Simulation summary

## NbPd [P4/mmm]
r²SCAN results
G: 72.1 GPa
modulus of elasticity in tension: 194 GPa
Poisson ratio (ν): 0.34
ρ: 10.3 g/cm^3
bulk modulus under hydrostatic loading: 205 GPa
universal anisotropy: 4.0

## Ni2Ti3Zn3 [P-62m]
r²SCAN results
ΔEf: -0.31 eV/atom

## TaNiGe [P4/nmm]
RPA@r2SCAN results
ΔEf: -0.39 eV/atom

## GePd5 [C2/m], on the lattice of Cu5Ge
r²SCAN results
theoretical VBM–CBM gap: 0.00 eV

## CoCrN2 [R3m]
r²SCAN results
saturation magnetization: 0.049 T
spin polarization ratio at the Fermi level: -14 %

## Br6K5Tl [C2/m]
r2SCAN+rVV10 results
energy offset between the first and second valence bands: 0.72 eV

## AgAlCd2S4 [I-42m], (100) facet, 5.7 Å film
HSE03 results
remark: doubtful: it includes the strain energy of another functional's geometry
surface formation energy: 0.63 J m-2

## CoMnMoTi [P4mm]
LDA results
electronic DOS in a window of about ±0.2 eV centered on the Fermi energy: 0.809 states/eV per atom
mean magnitude of the group velocity on the Fermi surface: 2.483 10⁵ m/s
spin polarization near the Fermi level: 14.07 %
maximum atom-resolved spin moment: 1.709 μ_B
magnetocrystalline anisotropy energy E_MCA (positive favors an easy axis): -0.028 meV per atom
magnetocrystalline anisotropy energy per unit volume (positive values favor an easy axis): -0.342 MJ/m³

## Ag4Mg2Zn [Cmmm]
r²SCAN results
plasma frequency: 6.86 eV
vF,rms: 10.4 ×10⁵ m/s
bulk resistivity × electron mean free path: 11.4 ×10⁻¹⁶ Ω m²
ωp,min: 5.81 eV
largest principal plasma frequency: 8.17 eV
product of bulk resistivity and mean free path (ρ0λ) along the optimal axis: 8.65 ×10⁻¹⁶ Ω m²

## Au3BaGa [P4/nmm]
r²SCAN results
ρ × λ (worst axis): 39.0 ×10⁻¹⁶ Ω m²

## a-Si–As–Te–S (14 at.% Si, 9 at.% As, 71 at.% Te and 6 at.% S)
r2SCAN+rVV10 results
remark: a learned potential made the glass
mass density: 4.949 g/cm^3
modulus of elasticity in tension: 18.455 GPa
average coordination number: 2.477
average bond distance: 2.621 Å
energy of formation: 0.021 eV/atom

## Nb3V [Cmcm], -2% uniaxial strain along [001]
PBEsol results
electronic DOS in a window of about ±0.2 eV centered on the Fermi energy: 1.489 states/eV per atom
strain energy Es: 4.016 meV per atom
uniaxial normal stress (compression negative): -3.436 GPa

## F5GaMg [C2221], at 300 K
r²SCAN results
cubic anharmonicity of the forces at classical thermal amplitudes as a percentage of the harmonic term: 19
four-phonon scattering as a percentage of all scattering of heat-carrying phonons: 6
wave-like tunneling share of κL in percent: 8

## Mo3O12Y2 [P-421m], Cl_O, site 8f at 0.04 0.81 0.1
HSE06 results
transition level ε(+1/0) measured from the VBM: 3.93 eV
transition level ε(+1/0) measured down from the CBM: 1.09 eV

## AcCl6SnTl [P42nm]
r2SCAN+rVV10 results
minimum Sn–Cl interatomic distance: 2.82 Å
minimum Ac–Cl interatomic distance: 2.88 Å
minimum Tl–Cl interatomic distance: 3.09 Å

## Rb3LiMn2Cl9 [P-3m1]
r2SCAN+U+rVV10 results
theoretical VBM–CBM gap: 0.00 eV

## Al2La5Se2 [Cmce]
r2SCAN+rVV10 results
saturation magnetization: 0.037 T
spin polarization ratio at the Fermi level: -7 %

## BaGeNi [C2/m]
r²SCAN results
zz component of the Ba electric-field-gradient tensor in its principal axis system: 6.32 ×10²¹ V/m²
ηQ(Ba): 0.85
unsigned quadrupole coupling constant (QCC) of Ba: 36.1 MHz
highest-frequency Ba NQR line: 20.1 MHz
zz component of the Ni electric-field-gradient tensor in its principal axis system: -3.55 ×10²¹ V/m²
ηQ(Ni): 0.26

## CaO8P2Pd [P-3]
r²SCAN results
energy offset between the first and second valence bands: 0.18 eV

## CdCsErTe3 [Cmcm], Cd_Er
r2SCAN+rVV10 with HSE06 band edges results
remark: further charges may be stable
zero-phonon transition energy for electron capture by the q = 0 defect: 1.80 eV
dFC (electron capture, initial charge state 0): 0.67 eV
average vibrational quantum for electron capture by a centre of charge 0: 11 meV
lower-bound estimate of the Huang–Rhys parameter S for electron trapping in charge state 0: 59.5
classical ΔEb for nonradiative electron capture at charge 0: 0.47 eV
luminescence band maximum for radiative capture of an electron by the defect with charge 0: 1.12 eV

## AsLa2N2Ni4P [Amm2]
MACE-MPA-0 (machine-learned potential) results
V/N: 14.1 Å³/atom

## Co2F5 [Cc]
r2SCAN+U shifted to the HSE06 gap results
refractive index at 589 nm for light polarized at 4° to a: 1.84
refractive index approximately perpendicular to (001) at a wavelength of 589 nm: 2.02
RI at 589 nm (along b): 2.50

## NiSe4Zr2 [Cm]
r²SCAN results
reflectance dip wavelength: 480 nm
R_min at the reflectivity dip: 34 %

## PScZr [Pnma]
r²SCAN results
G: 67.7 GPa
modulus of elasticity in tension: 171 GPa
Poisson ratio (ν): 0.27
ρ: 5.07 g/cm^3
bulk modulus under hydrostatic loading: 121 GPa